DFT results

cubic ZrCu<sub>4</sub>Te<sub>4</sub> [P-43m], temperature: 300; r²SCAN; lattice thermal conductivity along c at 300 K by the Boltzmann equation in r2SCAN: 3.58 W/(m K)
BiCrTiO6 [P42nm]; r²SCAN+U and HSE06 (remark: signs depend on the cell's orientation); piezoelectric stress coefficient (e15): -0.79 C/m²; piezoelectric stress coefficient (e31): -0.54 C/m²; piezoelectric stress coefficient (e33): 0.24 C/m²